DFT results

Q: What does HSE06 give for FeIn₂TiO₆ (P1)?
A: The calculated lowest direct bandgap is 1.87 eV.

Q: What does r²SCAN give for TlAgTiF₆ (P3)?
A: The calculated lowest direct bandgap is 3.47 eV and the calculated electronic band gap E_g with SOC included is 3.26 eV.

Q: What does HSE06 give for GaH₂Br₅ (P1)?
A: The calculated lowest direct bandgap is 4.65 eV and the calculated electronic band gap E_g with SOC included is 4.56 eV.

Task: estimate the GW (G0W0@r²SCAN) result for α-HIO₃.
Answer: calculated lowest direct bandgap 5.28 eV, quasiparticle weight at the valence band maximum 0.77, renormalisation factor Z at the conduction-band minimum 0.81, calculated electronic band gap E_g with SOC included 5.02 eV and calculated smallest direct gap including spin–orbit coupling (SOC) 5.09 eV

Task: estimate the HSE06 result for Mg₃WN₄ (P6₃mc).
Answer: calculated lowest direct bandgap 4.73 eV and volumetric mass density 5.07 g/cm³

Q: What does HSE06 give for Tl₂S (P31m)?
A: The calculated lowest direct bandgap is 1.60 eV, the calculated electronic band gap E_g with SOC included is 1.22 eV and the calculated smallest direct gap including spin–orbit coupling (SOC) is 1.45 eV.
Experimentally, Tl2S (R-3) has a band gap of 1.2 eV and a band gap of 1.0 eV (approximate).

Q: What does HSE06 give for Ba₂CuNpS₅ (Cmc2₁)?
A: The calculated lowest direct bandgap is 0.80 eV.

Task: estimate the HSE06 result for LiTlPaTe₃ (P2₁/m).
Answer: calculated lowest direct bandgap 2.13 eV

Q: What does HSE06 give for K₄Ge(P₂S₆)₂ (C2/c) (lattice parameters and atomic positions from r2SCAN+rVV10)?
A: The calculated lowest direct bandgap is 3.22 eV.

Q: What does HSE06 give for ZrN2I4 (P-1)?
A: The calculated lowest direct bandgap is 1.12 eV, the calculated electronic band gap E_g with SOC included is 0.91 eV and the calculated smallest direct gap including spin–orbit coupling (SOC) is 0.91 eV.

Task: estimate the HSE06 result for Sc₂GaVO₆ (R3).
Answer: calculated lowest direct bandgap 3.20 eV

Task: estimate the r²SCANh result for Nb2MoO8 (P1).
Answer: calculated lowest direct bandgap 3.71 eV, calculated electronic band gap E_g with SOC included 3.19 eV, volumetric mass density 4.43 g/cm³ and ΔE vs. competing phases 13 meV per atom

Q: What does HSE06 give for Pb₂SeI₂ (R3̄m)?
A: The calculated lowest direct bandgap is 1.86 eV, the calculated electronic band gap E_g with SOC included is 1.15 eV and the calculated smallest direct gap including spin–orbit coupling (SOC) is 1.15 eV.

Q: What does HSE06 give for grattarolaite (Fe₃O₃(PO₄))?
A: The calculated lowest direct bandgap is 3.84 eV.

Q: What does HSE06 give for Bi₃O₄Br (Pnna)?
A: The calculated lowest direct bandgap is 3.59 eV, the calculated electronic band gap E_g with SOC included is 3.32 eV and the calculated smallest direct gap including spin–orbit coupling (SOC) is 3.32 eV.

Task: estimate the r²SCAN result for KAg2Cd2F7 (Imm2).
Answer: calculated lowest direct bandgap 2.16 eV